Computed values

| formula | symmetry | case | method | result |
|---|---|---|---|---|
| Na₂ZnGeO₄ | #7 | at 300 K | r²SCAN | lattice thermal conductivity (a) 6.8 W/(m K); lattice thermal conductivity (b) 5.1 W/(m K); lattice thermal conductivity (c) 7.4 W/(m K) |
| TmBi₂O₄Cl | #123 | at 300 K | r²SCAN | lattice thermal conductivity (a) 8.9 W/(m K); lattice thermal conductivity (b) 8.9 W/(m K); lattice thermal conductivity (c) 1.1 W/(m K) |
| MgSb2O4 | P42/mbc | at 300 K | r²SCAN | lattice thermal conductivity (a) 3.7 W/(m K); lattice thermal conductivity (b) 3.7 W/(m K); lattice thermal conductivity (c) 6.4 W/(m K) |
| Al2O3 | C2/m | at 600 K | r²SCAN | lattice thermal conductivity 13 W/(m K); isotopically pure lattice thermal conductivity 13 W/(m K); lattice thermal conductivity in 100 nm grains 8.7 W/(m K); lattice thermal diffusivity 3.2 mm²/s; isochoric heat capacity 3.95 MJ/(m³ K); heat capacity weighted anharmonic linewidth percent of frequency 1.6 |